Computed values

1. cubic Co₇Mn (Fm3̄m): DFT (r2SCAN) magnetisation 2.07 T, spin polarisation at Fermi level -57 %
2. tetragonal Cu₂EuPbF₈ (I422): DFT (r2SCAN) magnetisation 0.34 T, spin polarisation at Fermi level 100 %
3. cubic Ir₃Cr (Pm3̄m): DFT (r2SCAN) magnetisation 0.28 T, size of the spin polarisation at Fermi level 46 %, lead of parallel spins over the best other order 98 meV per magnetic atom
4. monoclinic Mn₅Te₈ (C2/m): r²SCAN+rVV10 magnetisation 0.66 T, spin polarisation at Fermi level 92 %